Calculated properties

r²SCAN with HSE06 band edges predicts that interstitial Li in Mg3N2 (Ia-3) (in the growth that favours it most) has an E_f(q = +1, EF = E_VBM) of -1.83 eV and an E_f(q = 0, EF = E_VBM) of 0.89 eV.

r²SCAN+rVV10 with HSE06 band edges gives F on Se's site in CdSc2Se4 (Fd-3m) (in the growth that favours it most) an E_f(q = +1, EF = E_VBM) of 0.12 eV and an E_f(q = 0, EF = E_VBM) of 1.46 eV.

r²SCAN with HSE06 band edges predicts that tin at the indium position (Sn(In)) in In3GaO6 (R-3, no. 148) (in the growth that favours it most) has an E_f(q = +1, EF = E_VBM) of -2.96 eV and an E_f(q = 0, EF = E_VBM) of 0.02 eV.

r²SCAN+rVV10 with HSE06 band edges predicts that O on Te's site in MoTe2 (P-6m2) (site 2g at 0 0 0.4, in the growth that favours it most) has an E_f(q = 0, EF = E_VBM) of 1.05 eV and an E_f(q = -1, EF = E_VBM) of 2.40 eV.